Calculated properties

compound	symmetry	method	result
Ti3Zr3N	#1	MACE-MPA-0 (machine-learned potential)	cell volume V (7 atoms) 126.8 Å³
LiNaH2Se2	#1	PET-MAD-S 1.6+D3(BJ) (machine-learned potential)	conventional cell volume 119.7 Å³; number of formula units Z 1
NiPdGe	#194	PET-OMat-S (machine-learned potential)	cell volume V 82.95 Å³; number of atoms in the cell 6
C10H12CdCl2CuN4O7	#2	r²SCAN+rVV10	volume of the conventional unit cell 802.2 Å³; number of formula units Z 2; volume per atom 10.84 Å³
lithium nitridoborate (Li3BN2)	#136	HSE	unit cell volume 110.5 Å³; number of formula units Z 2
NaIrPbH6	P3m1	r²SCAN	unit-cell volume 106.1 Å³; number of formula units Z 1
C16 NiZr2	#140	revPBE	unit cell volume (12 atoms) 225.5 Å³
Ni3Ir	#166	PET-OMat-S (machine-learned potential)	unit-cell volume (hexagonal axes) 144.6 Å³; number of formula units Z 3; volume per atom 12.05 Å³
CuIr2W	#139	BLYP	unit cell volume (8 atoms) 120.1 Å³
AuRh2Y6Te3	#12	r²SCAN+rVV10	volume of the conventional unit cell (Z = 2) 640.3 Å³; volume per atom 26.68 Å³
IrYNaO4	#62	r²SCAN	unit cell volume (Z = 4) 340.5 Å³
PdRhFe	#129	GGA-PBEsol	cell volume (Z = 2) 79.44 Å³; volume per atom 13.24 Å³
Pt2IrTbGe4	#12	r²SCAN	volume of the conventional unit cell (32 atoms) 568.3 Å³
KTeF7	#63	r²SCAN	volume of the unit cell 800.6 Å³; number of formula units Z 4
Zr3ON	#148	r²SCAN	unit-cell volume (hexagonal axes) 432.6 Å³; number of atoms in the cell 30
Zn3CdTe4	#8	GGA-PBEsol	volume of the conventional unit cell 470.7 Å³; number of formula units Z 2
NiCoCr6Nb2Ta2	#10	HSE	volume of the unit cell 158.5 Å³; number of formula units Z 1
Ru2YSi2	#139	GGA-PBEsol	unit-cell volume 162.7 Å³; number of atoms in the cell 10
TiZrHf2N2	#38	HISS	cell volume V 175.3 Å³; number of formula units Z 2
InI2Br	#12	r²SCAN+rVV10	unit cell volume (16 atoms) 682.2 Å³; volume per atom 42.64 Å³
Cs5GeBi2As	#62	HSE	conventional cell volume (36 atoms) 1655 Å³; volume per atom 45.97 Å³
Nb2NCl2	#166	rev-vdW-DF2	unit-cell volume (hexagonal axes, Z = 3) 255.5 Å³
BiSn3In	#11	r²SCAN+rVV10	cell volume 288.1 Å³; number of formula units Z 2
AgAl7	P4/mmm	vdW-DF	volume of the unit cell 139.4 Å³; number of formula units Z 1
Au2Ag2CsRbP2	#5	PET-OMat-S (machine-learned potential)	volume of the unit cell 537.7 Å³; number of atoms in the cell 16
LuLiNa2I6	#5	r²SCAN	unit cell volume 769.2 Å³; number of atoms in the cell 20; volume per atom 38.46 Å³
GaInP2	#156	GGA-PBEsol	volume of the unit cell 90.56 Å³; number of formula units Z 1
SnRh6GdB2	#225	r²SCAN	conventional cell volume 572.0 Å³; number of formula units Z 4
tungsten trisulphide (WS3)	#129	LDA	unit cell volume (8 atoms) 216.1 Å³
TlRhTaLi	#216	r²SCAN	volume of the unit cell 256.5 Å³; number of formula units Z 4
zircon-type gadolinium orthovanadate	-	r²SCAN	unit cell volume (Z = 4) 330.0 Å³
Ti2CaO4	#63	HSE	unit-cell volume (Z = 4) 306.3 Å³